We ran r2SCAN on orthorhombic NaMgVO4 [Cmcm] and found that its cell volume is 331.3 Å³ and its number of atoms in the cell is 28.